DFT (r2SCAN) run on ordered Hf0.5Ti1.5C [P-3m1] finished: Ti NQCC (absolute value) = 9.51 MHz, frequency of the uppermost Ti NQR line = 2.02 MHz
r2SCAN+rVV10 run on Pmmn Cu3Al(001) on I41md NbP(001) finished: shortest nearest-neighbour distance across the interface = 2.48 Å
hybrid DFT (HSE06) run on Fr5AgO2Te [P4/mmm] finished: calculated minimum vertical gap between the valence and conduction bands = 1.79 eV, calculated band gap with SOC = 1.76 eV, calculated lowest direct energy gap with spin–orbit effects = 1.80 eV
DFT-PBEsol run on Na3AsS4 [Pmn21] (remark: doubtful) finished: harmonic average of the effective mass of holes over crystal directions = 2.833 m0
DFT-PBEsol run on Ba4PoTe3 [Pm-3m], +2.4% biaxial (001) strain at constant perpendicular cell length (remark: without LO-TO splitting) finished: highest optical phonon frequency at Γ = 100 cm⁻¹
DFT (r2SCAN) run on Sc5MoRu6 [Immm] finished: volume per atom = 16.0 Å3/atom
r2SCAN+rVV10 run on C8H18Cd2Cl4N2O6 [P21/c] finished: dNN(H–O) = 0.98 Å, dNN(N–H) = 1.05 Å, dNN(H–C) = 1.09 Å, dNN(C–O) = 1.25 Å, dNN(Cd–O) = 2.28 Å, dNN(H–Cl) = 2.46 Å
r2SCAN+rVV10 run on RaAgBr3 [C2/m] finished: heat of formation = -1.62 eV per atom
DFT (r2SCAN) run on Mn7Co5Po2 [Amm2] finished: magnetic polarization (J = μ_0M) from r2SCAN = 0.00 T
r2SCAN+rVV10 run on ScPSe2S2 [P-1] finished: main component Vzz of the EFG tensor at Sc = 1.69 ×10²¹ V/m², asymmetry parameter of the electric field gradient at Sc = 0.94, Sc NQCC (absolute value) = 9.01 MHz, frequency of the uppermost Sc NQR line = 1.75 MHz, main component Vzz of the EFG tensor at P = -1.33 ×10²¹ V/m², asymmetry parameter of the electric field gradient at P = 0.37
DFT (r2SCAN) run on Mg4Ir7Sb6 [Im-3m] finished: density of states at the Fermi energy = 0.22 per eV per atom
DFT-PBEsol run on Hf2Ni2Ga, (101) slab, slab thickness of about 12 Å, indexed in the ordered cell, Ni atoms nearest the surface replaced with Pt finished: calculated band gap = 0.00 eV
DFT (r2SCAN) run on V2Rh3Ir3 [Pmmm] finished: DOS at EF with SOC = 0.47 per eV per atom, atomization energy per atom with SOC = 6.01 eV per atom
PET-OMat-S (machine-learned potential) run on W3Ru2Ni [P4/mmm] finished: heat of formation = 0.07 eV per atom
r2SCAN+U+rVV10 run on CuSiO3 [P63/m] (remark: the magnetic order is undecided) finished: total magnetic moment per atom = 0.00 μB/atom
DFT (r2SCAN) run on Ca3BCNCl2 [Pnma] finished: F_vib(50 K) = 62 meV/atom, F_vib(100 K) = 60 meV/atom, F_vib(200 K) = 48 meV/atom, F_vib(298 K) = 28 meV/atom, F_vib(600 K) = -73 meV/atom, F_vib(1000 K) = -262 meV/atom